r2SCAN gives Ba3In2Sn4Zn2 (P-3m1) a solar absorptance αs (opaque) of 50 %, a visible light transmittance of a 10 nm film of 23 %, a bandwidth of hyperbolic dispersion of 0.00 eV and a mean imaginary dielectric constant ε₂ due to interband transitions at wavelengths of 800 to 2500 nm of 15. r2SCAN predicts that Ca3Ni3Zn8 (Immm) has a real part of the dielectric function at 633 nm of -11 and an Im(ε) at 633 nm of 17. r²SCAN+U gives O3TiV (R-3) a constant-volume specific heat capacity at 298 K of 0.639 J g⁻¹ K⁻¹. r²SCAN+U gives green phase BaCuO5Tm2 an absolute value of the nuclear quadrupole coupling constant of copper of 71.1 MHz and a frequency of the uppermost Cu NQR line of 35.6 MHz. PBEsol gives Co3PdPt (Imm2) a mean atomic volume of 12.4 Å³/atom. r²SCAN+rVV10 predicts that AsI6K2Na (R3) has a formation energy relative to the convex hull of 47 meV/atom, a cohesive energy of the solid of 2.48 eV per atom, a D_calc of 3.99 g cm⁻³ and a spin-orbit-corrected formation energy per atom of -0.992 eV per atom. r²SCAN+rVV10 with HSE06 band edges predicts that Fd-3m ZnAl2S4(110) on Fd-3m Ca2Nb2O7(110) has a valence band lineup (ZnAl2S4 measured from Ca2Nb2O7) of 0.03 eV and a conduction band lineup (ZnAl2S4 measured from Ca2Nb2O7) of 0.52 eV. SevenNet-0 (machine-learned potential) gives PdPt2Bi2 (R-3m) a lowest Γ-point phonon frequency excluding acoustic modes (imaginary reported as negative) of 63.22 1/cm. r2SCAN predicts that Cr4GaLiSe8 (F-43m) has a formation energy relative to the convex hull of 0.0 meV/atom, a cohesive energy of the solid of 3.67 eV per atom and a D_calc of 5.15 g cm⁻³. rVV10 gives FI2KSn (P21/m) (+3% biaxial strain in the (001) plane, other dimensions held) a lowest Γ-point phonon frequency excluding acoustic modes (imaginary reported as negative) of 26.96 1/cm. r2SCAN predicts that La2Rh5InSi2 (P4/mbm) has an absorption cross section per unit volume of a small sphere in water from 400 to 700 nm of 15 μm²/μm³ and an absorption cross section per unit volume of a small sphere in water from 700 to 1350 nm of 6.0 μm²/μm³. r²SCAN+rVV10 predicts that P-6m2 NbN(10-10) on Fm-3m LiH(100), fit 2 has a minimum distance across the interface d_min of 2.72 angstrom and an interfacial dipole of 0.751 eV.